Simulation summary

Compound, Space group, Theory, Remark, Result
Cu2BeSnSe4, I-4, r²SCAN, signs depend on the cell's orientation, piezoelectric stress coefficient e14 -0.06 C m⁻²; piezoelectric stress coefficient e15 -0.06 C m⁻²; piezoelectric stress coefficient e31 -0.02 C m⁻²; piezoelectric stress coefficient e36 -0.09 C m⁻²
monoclinic V3Ba2O9, P21, PBEsol+U, signs depend on the cell's orientation, piezoelectric stress coefficient e14 -0.13 C m⁻²; piezoelectric stress coefficient e16 0.10 C m⁻²; piezoelectric stress coefficient e21 0.42 C m⁻²; piezoelectric stress coefficient e22 -0.33 C m⁻²; piezoelectric stress coefficient e23 0.01 C m⁻²; piezoelectric stress coefficient e25 0.04 C m⁻²